{"compound": "Ga4SnSe7", "space_group": "Pc", "method": "r²SCAN+D4", "volume of the conventional unit cell (24 atoms) [Å³]": 636.2, "volume per atom [Å³]": 26.51}
{"compound": "Nb3TiGe2Sn2", "space_group": "P3m1", "method": "HISS", "volume of the conventional unit cell (8 atoms) [Å³]": 153.3}
{"compound": "Zn5S3SeTe", "space_group": "C222", "method": "vdW-DF-cx", "volume of the conventional unit cell [Å³]": 891.3, "number of atoms in the cell": 40}
{"compound": "CuIn5", "space_group": "I4/mcm", "method": "PET-OMat-S (machine-learned potential)", "volume of the conventional unit cell (Z = 4) [Å³]": 588.7}